| Crystal | Space group | Functional | Result |
|---|---|---|---|
| Ca2SnO2S2 | C2/m | r²SCAN | rms displacement along one axis at 0 K (Ca) 0.052 Å; rms displacement along one axis at 0 K (Sn) 0.036 Å; rms displacement along one axis at 0 K (O) 0.057 Å; rms displacement along one axis at 0 K (S) 0.056 Å |
| LaFe4P12 | Im-3 | r²SCAN | rms displacement along one axis at 0 K (La) 0.034 Å; rms displacement along one axis at 0 K (Fe) 0.034 Å; rms displacement along one axis at 0 K (P) 0.043 Å |
| Co2GeO3 | P-1 | r²SCAN+U | rms displacement along one axis at 0 K (Co) 0.044 Å; rms displacement along one axis at 0 K (Ge) 0.040 Å; rms displacement along one axis at 0 K (O) 0.057 Å |
| Ba3OSe2 | C2/c | r²SCAN+rVV10 | rms displacement along one axis at 0 K (Ba) 0.044 Å; rms displacement along one axis at 0 K (O) 0.064 Å; rms displacement along one axis at 0 K (Se) 0.050 Å |